First-principles data

At the DFT-r2SCAN level, tungsten nitride (WN2) in P6_422 shows a maximum effective transverse piezoelectric coefficient e31,f of 0.17 C m⁻² and a highest piezoelectric harvester figure of merit of 0.17 GPa.
According to r2SCAN + spin-orbit coupling, holes in CaYBiSe4 in P2/m has a 600 K Seebeck coefficient when doped to 1e+18 carriers per cubic centimeter of 662 μV/K, a 600 K Seebeck coefficient when doped to 1e+19 carriers per cubic centimeter of 466 μV/K, a 600 K Seebeck coefficient when doped to 1e+20 carriers per cubic centimeter of 285 μV/K and a 600 K Seebeck coefficient when doped to 1e+21 carriers per cubic centimeter of 126 μV/K.
At the r2SCAN+U ΔSCF, scaled to measurement level, Sr2Ca(BO3)2 in C2/m shows an estimated E_abs (Ce³⁺, lowest 4f→5d) of 2.78 eV.
At the r2SCAN+rVV10 level, Ta2NiSe4S2 in C2/m shows a real part of the relative permittivity at 633 nm of 11 and an imaginary permittivity ε″ at 633 nm of 8.4.
According to DFT-r2SCAN, the (102) surface of chalcopyrite CuBSe2 has a specific surface energy of 0.38 J/m².
At the DFT-r2SCAN level, non-crystalline S58Ge26Te16 (remark: a learned potential made the glass) shows a dielectric constant κ (static) of 7.643.
According to DFT-r2SCAN, Ca2Zn2SeTe3 in Cm has a hole effective mass mh* harmonically averaged over directions of 0.707 m_e.
At the PBEsol+DMFT level, MgMnCo2 in P4/mmm shows a long-time d-shell moment in the paramagnet (maximum over sites) of 2.827 Bohr magnetons and a highest instantaneous on-site magnetic moment of the d electrons of 3.171 Bohr magnetons.
At the DFT-r2SCAN level, platinum telluride (Pt3Te2) in R32 shows a bulk modulus B of 118 GPa.
At the DFT-r2SCAN level, Li2BeSiS4 in I-4 (at 600 K) shows an ω at 50% κph accumulation of 74 cm^-1 and an ω at 90% κph accumulation of 178 cm^-1.
According to DFT-r2SCAN, the 193Ir Mössbauer parameters of potassium rhodium iridium selenide (K4Rh3IrSe8) in R-3m has an Ir IS vs. Ir metal of -1.05 mm/s.
At the r2SCAN's bands fitted to HSE06's (with spin-orbit coupling) level, stolzite (PbWO4) (temperature: 900, bands: hse06, carriers: electrons, doping: 19) shows an input bandgap (HSE06+SOC) of 4.15 eV.
According to r2SCAN+rVV10 with HSE06 band edges, a missing Te atom in B1 PbTe (in the growth that favours it most) (remark: further charges may be stable) has an E_form at the VBM (q = +2) of -0.01 eV, an E_form at the VBM (q = +1) of 0.73 eV and an E_form at the VBM (q = 0) of 1.35 eV.
According to DFT-r2SCAN, La2Ni2Zn in Immm has an atomic volume of 20.3 Å^3/atom.
According to r2SCAN shifted to the HSE06 gap, CsGa2H3P2O10 in P2_1/c has a RI at 589 nm (vibration direction 29° from a) of 1.61, an index of refraction at 589 nm for light polarized 25° from the c-axis of 1.62 and an index of refraction for b-polarized light (589 nm) of 1.63.
At the DFT-r2SCAN level, KNaOsO4 in I-4 shows a m* of holes parallel to the (001) plane of 21 m_e and a c-axis hole effective mass of 13 m_e.
According to r2SCAN+D4, YAP (YAlO3) has a C33 of 395 GPa, a C44 of 149 GPa and a C66 of 173 GPa.
At the DFT-r2SCAN level, SrPdAuIn2 in P4/nmm shows a volume-specific absorption cross-section σ_abs/V of a small sphere in H₂O (400–700 nm) of 29 μm²/μm³ and a volume-specific absorption cross-section σ_abs/V of a small sphere in H₂O (700–1350 nm) of 4.3 μm²/μm³.
At the DFT-r2SCAN level, Sc8As3PTe4 in R-3m shows an interband ε2 at 0.5 eV of 5.7, an interband ε2 at 0.75 eV of 3.0, an interband ε2 at 1 eV of 2.0, an interband ε2 at 1.25 eV of 4.9, an interband ε2 at 1.5 eV of 10 and an interband ε2 at 2 eV of 8.3.
At the DFT-r2SCAN level, bismuth titanium oxide (Bi4Ti3O12) in Cc shows an E_hull of 0.0 meV/atom, a cohesive energy of 5.30 eV/atom, a density ρ of 7.96 g/cm^3 and a formation energy per atom including spin-orbit coupling of -2.185 eV/atom. In experiments on Bi4Ti3O12 (orthorhombic, Aea2), the density is 7.85 g/cm³.
According to HLE17, C16 Zr2Ni has a density of electronic states g(E) within roughly 0.4 eV on either side of the Fermi level of 1.170 states/eV per atom.
At the DFT-PBEsol level, CaZrIr2 in P4/mmm shows a lowest q = 0 optical phonon frequency ν_opt (minus sign if imaginary) of 88.25 cm^-1, a phonon contribution to the basal-plane electrical resistivity at 300 K of 5.081 uOhm cm, a phonon-limited resistivity along the c axis at 300 K of 3.997 uOhm cm, an electron-phonon coupling parameter of 0.106 and a conduction-electron mean free path at 300 K of 35.55 nm.
At the r2SCAN + spin-orbit coupling level, intermetallic Co3Ni2 in R-3m shows an orbital magnetic moment of nickel with spins along c of 0.043 Bohr magnetons and a Ni orbital magnetic moment (spin quantization axis along a) of 0.042 Bohr magnetons.
According to DFT-HSE06, calcium palladium nickel phosphide (CaPdNiP2) in I-4m2 has a lowest q = 0 optical phonon frequency ν_opt (minus sign if imaginary) of 106.6 cm^-1.
According to r2SCAN+U, alpha-LiVO(PO4) has a second-order elastic constant C45 of 0.7 GPa, a second-order elastic constant C46 of 7.7 GPa and a second-order elastic constant C56 of -4.3 GPa.
According to r2SCAN shifted to the HSE06 gap, Sr2CaBN3 in P4/mmm has a calculated onset energy in excess of the band gap Eg of 0.52 eV, a direct absorption onset at α = 10 μm⁻¹ of 3.08 eV, an α at 589 nm (direct transitions only) of 0.23 per μm and an ideal solar cell efficiency for a 0.5 μm thick absorber with direct absorption only of 15.1 %.
At the r2SCAN+rVV10 level, Y2ZrN2S2 in P2/m shows a ΔEf of -2.16 eV/atom.
According to r2SCAN+rVV10, C24H28O11S2 in C2 has a second-order elastic constant C11 of 18.9 GPa, a second-order elastic constant C12 of 7.8 GPa, a second-order elastic constant C13 of 12.8 GPa, a second-order elastic constant C22 of 18.0 GPa, a second-order elastic constant C23 of 9.4 GPa and a second-order elastic constant C33 of 16.4 GPa.
At the DFT-r2SCAN level, intermetallic La3CuZn3 in Imm2 shows an interband ε2 at 0.5 eV of 91, an interband ε2 at 0.75 eV of 60, an interband ε2 at 1 eV of 52, an interband ε2 at 1.25 eV of 36, an interband ε2 at 1.5 eV of 29 and an interband ε2 at 2 eV of 15.
According to DFT-r2SCAN, the (111) surface of scandium tin boride (Sc3SnB) in Pm-3m (top layer a half-occupied layer of B, then Sc3Sn) has a specific surface energy of 1.92 J/m².
At the r2SCAN+U level, Ba2Co(PO4)2 in P2_1/c shows an electron occupation of the 5p subshell per barium atom of 5.9, an occupied Ba 5p band center relative to the valence band maximum of -10.83 eV, an electron occupation of the 3d subshell per cobalt atom of 7.2, an occupied Co 3d band center relative to the valence band maximum of -2.25 eV, an electron occupation of the 3p subshell per phosphorus atom of 1.1 and an occupied P 3p band center relative to the valence band maximum of -5.23 eV.
At the DFT-r2SCAN level, intermetallic IrCu5Al6 in Immm shows an unscreened free-carrier plasma energy ħω_p of 5.66 eV, a minimum unscreened ħω_p over polarizations of 5.01 eV, a first (lowest) plasmon energy of 18.22 eV, a plasmonic FOM (−Re ε/Im ε) at 633 nm of 0.24, an αs (opaque sample) of 34 % and a luminous transmittance T_lum for a 10 nm thin film of 17 %.